DFT results

- WNiSiO6 in Cc, monoclinic: r2SCAN+U net magnetic moment μ 0.0 Bohr magnetons per atom
- L12 NiPt3, +2.25% shear strain between [110] and [001]: r2SCAN+SOC electronic DOS in a window of about ±0.2 eV centered on the Fermi energy 1.095 states/eV per atom, max. atomic spin moment ms 1.019 μB, magnitude of the largest atomic orbital magnetic moment 0.056 μB
- B2 AgSc in Pm-3m, cubic: r²SCAN vibrational free energy at 50 K 22 meV per atom, vibrational free energy at 100 K 16 meV per atom, vibrational free energy at 200 K -11 meV per atom, vibrational free energy at 298 K -48 meV per atom, vibrational free energy at 600 K -208 meV per atom, vibrational free energy at 1000 K -479 meV per atom
- Sc5Ru4Sn in P4/mmm: r²SCAN ⟨q_Bader⟩(Sc) 1.47 e, ⟨q_Bader⟩(Ru) -1.58 e, ⟨q_Bader⟩(Sn) -1.02 e
- LaTlSe2 in R-3m, rhombohedral: r2SCAN+rVV10 shifted to the HSE06 gap index of refraction at 589 nm for light polarized perpendicular to the c-axis 2.96, index of refraction for c-polarized light (589 nm) 2.97
- K2NaNiF6 in I4/mmm: r2SCAN+U and HSE06 frequency of the highest polar LO mode 685 cm⁻¹
- InScYN3 in Imm2, orthorhombic, -1.5% uniaxial strain along [001]: PET-OMat-S (machine-learned potential) energy relative to the unstrained structure 2.542 meV per atom, uniaxial stress (+ tensile, − compressive) -4.164 GPa
- Cu5Ni2Ru in C2/m, monoclinic: SCAN net magnetic moment μ 0.3 Bohr magnetons per atom
- gallium(II) sulfide (0001) with a platinum(111) overlayer: r2SCAN+rVV10 with HSE06 band edges (remark: this method failed a lab check: a barrier's change between two metals on one substrate) barrier height ΦBn 0.802 eV, barrier height ΦBp 1.48 eV
- Bi2Mg2Ba in P-3m1, trigonal: HSE06 + spin-orbit coupling hole eff. mass 0.24 m₀, smallest eigenvalue of the hole effective mass tensor 0.21 m₀, largest eigenvalue of the hole effective mass tensor 0.38 m₀, density of states effective mass of holes 0.23 m₀, Nv at room temperature 2.8e+18 per cm³
- In2AgSbTe2 in Cmc2_1, orthorhombic, (100)-oriented surface, 13.7 Å film: HSE06 mean nearest-neighbour distance 2.774 Å, distance between the top and bottom atomic planes of the slab 12.02 Å, minimum nearest-neighbour distance 2.740 Å
- Al8Cu4Ca in C2/m, monoclinic, substitutional mercury impurity at the aluminum site (14-fold site), 1 in 16: r²SCAN unit-cell edge length a 10.21 Å, lattice constant b 8.773 Å, length of lattice vector c 5.151 Å, avg. dopant–NN distance (14 neighbors) 2.932 Å, relative change in volume per atom 1.464 %